| formula | symmetry | case | functional | result |
|---|---|---|---|---|
| (BaxSr1−x)2ZnWO6 (x = 0.75) | Fm-3m | random alloy | r²SCAN | alloy formation energy relative to the end members 2.3 meV atom⁻¹; interaction parameter of mixing Ω_mix 0.060 eV per shared site; density ρ 7.49 g/cc; excess volume over the linear Vegard interpolation between end members 0.0 % |
| Al0.492Pt0.508 | Fm-3m | random alloy | r²SCAN | alloy formation energy relative to the end members -775.1 meV atom⁻¹; interaction parameter of mixing Ω_mix -3.101 eV per shared site; density ρ 12.44 g/cc; excess volume over the linear Vegard interpolation between end members -3.7 % |
| GaxB1−xP (x = 0.969) | F-43m | random alloy | r²SCAN | alloy formation energy relative to the end members 17.2 meV atom⁻¹; interaction parameter of mixing Ω_mix 1.154 eV per shared site; density ρ 4.12 g/cc; excess volume over the linear Vegard interpolation between end members -0.1 % |
| FePdMnAl | I4mm | random alloy | r²SCAN | alloy formation energy relative to the end members 53.3 meV atom⁻¹; interaction parameter of mixing Ω_mix 0.426 eV per shared site; net spin magnetic moment per atom 0.00 μB per atom; density ρ 7.42 g/cc; excess volume over the linear Vegard interpolation between end members -1.1 % |